Calculations on Sn2Ca3Li (Pmc2_1) with PBE yield a unit-cell volume of 348.7 Å³ and a number of atoms in the cell of 12.

With r2SCAN, we obtain for SnBeLi2Te4 (I-4) a volume of the conventional unit cell (Z = 2) of 476.2 Å³.

Calculations on NbTaLiKO6 (R3) with SevenNet-0+D3(BJ) (machine-learned potential) yield a unit cell volume (hexagonal axes) of 375.3 Å³ and a number of formula units Z of 3.

With r2SCAN, we obtain for Zn2BaO3 (Immm) a cell volume V (12 atoms) of 159.4 Å³.